- Zn2V3O8 [C2/m]: r2SCAN+U average on-site harmonic force constant for zinc 134 N/m, average on-site harmonic force constant for vanadium 347 N/m, average on-site harmonic force constant for oxygen 218 N/m
- TaPd [P4/nmm]: r²SCAN vibrational free energy F_vib at T = 50 K 25 meV/atom, vibrational free energy F_vib at T = 100 K 21 meV/atom, vibrational free energy F_vib at T = 200 K -1 meV/atom, vibrational free energy F_vib at T = 298 K -34 meV/atom, vibrational free energy F_vib at T = 600 K -179 meV/atom, vibrational free energy F_vib at T = 1000 K -431 meV/atom
- TiSi4C5 [I-4]: HSE06 lowest optical phonon frequency at Γ (imaginary shown as negative) 300.1 cm-1
- La12Ni6Bi [Im-3]: r²SCAN occupation n_6s per Bi atom 1.7, barycentre of the filled part of the Bi 6s band referenced to the Fermi energy -10.97 eV, occupation n_6p per Bi atom 3.7, barycentre of the filled part of the Bi 6p band referenced to the Fermi energy -2.59 eV
- La2Pt3AuZn4 [P-4m2]: r²SCAN elastic constant C11 118 GPa, elastic constant C12 95.4 GPa, elastic constant C13 114 GPa, elastic constant C33 136 GPa, elastic constant C44 26.2 GPa, elastic constant C66 0.6 GPa
- TiFeGa2 [P4/mmm]: r²SCAN ε″ (interband, 0.5 eV) 78, ε″ (interband, 0.75 eV) 47, ε″ (interband, 1 eV) 35, ε″ (interband, 1.25 eV) 32, ε″ (interband, 1.5 eV) 26, ε″ (interband, 2 eV) 17
- BaY3(BO3)4 [R32]: r²SCAN occupation n_2p per O atom 4.9, barycentre of the filled part of the O 2p band referenced to the Fermi energy -2.52 eV
- Ca7CuPt2O12 [C2]: r²SCAN electron band mass 9.50 m_e